DFT results

Q: What does r²SCAN give for K2Li2TiS4 (P4_2/mcm)?
A: The convex hull distance ΔE_hull is 0.0 meV atom⁻¹, the crystal binding energy relative to isolated atoms is 3.95 eV atom⁻¹ and the mass per unit volume is 2.05 g/cm^3.

Task: estimate the r²SCAN+rVV10 result for Cs5BC5 (C2221).
Answer: ΔHf -0.06 eV atom⁻¹

Task: estimate the r²SCAN+rVV10 result for GeSb (C2/m) (for T = 600 K).
Answer: ω at 50% κph accumulation 38 cm⁻¹ and ω at 90% κph accumulation 77 cm⁻¹

Q: What does r²SCAN give for HfZrRh (I4mm)?
A: The unscreened Drude ħω_p is 4.13 eV, the minimum Drude plasma frequency over polarization directions is 3.66 eV, the solar absorptance αs (opaque) is 41 %, the daylight transmission at 10 nm thickness is 17 % and the average interband ε₂ between 800 and 2500 nm is 37.

Q: What does r²SCAN give for the (10-11) face of Ba(BF4)3 (P6_3/m) (top layer a half-occupied layer of F, then a half-occupied layer of F, F (out of BF), B (out of BF), a half-occupied layer of F, B, a half-occupied layer of F and 3 F) (remark: The work function lies outside the usual range, so it may be wrong)?
A: The surface relaxation Δz of the outer F atoms (relative to the slab center, outward positive) is -0.41 Å.

Task: estimate the HSE06, on the structure from r²SCAN, of the electrons alone, at long wavelengths result for Ag2HgSiSe2S2 (C2).
Answer: birefringence at the HSE06 level 0.096 and n_HSE06 2.600

Q: What does r²SCAN+U give for CoTaO4 (P2/c)?
A: The B/G is 2.24, the longitudinal sound velocity vL is 6.71 km/s, the shear-wave speed cs is 3.55 km/s, the average sound speed v_avg is 3.96 km/s, the θ_Debye is 547 K and the lower limit of lattice thermal conductivity is 1.6 W m⁻¹ K⁻¹.

Q: What does r²SCAN give for MgCo2IrC (P4/mmm)?
A: The average interband ε₂ between 800 and 2500 nm is 24.

Q: What does r²SCAN give for KNaSeO4 (I-4)?
A: The electron effective mass in the ab plane is 0.64 m_0 and the electron effective mass along c is 0.62 m_0.

Task: estimate the DD-RSH-CAM result for Se vacancy in MgCd4Se5 (I-4) (site 2c at 0 0.5 0.25) (remark: further charges may be stable).
Answer: transition level ε(0/+2) measured from the VBM 1.69 eV and transition level ε(0/+2) measured down from the CBM 0.82 eV

Task: estimate the r²SCAN result for Sm5Fe2Ga (I4/mcm) (remark: 4f moments left out).
Answer: magnetic moment per atom 0.00 μ_B/atom

Task: estimate the r²SCAN result for Zr4Fe2N (Fd-3m).
Answer: occupation n_4d per Zr atom 3.0, DOS-weighted average of E − EF over occupied Zr 4d states -1.97 eV, occupation n_3d per Fe atom 6.7, DOS-weighted average of E − EF over occupied Fe 3d states -2.34 eV, occupation n_2p per N atom 4.1 and DOS-weighted average of E − EF over occupied N 2p states -4.60 eV